crystal, space group, method, net moment [μB/formula unit]
AlGaCo₂, "Fm-3m, no. 225", r2SCAN, 0.00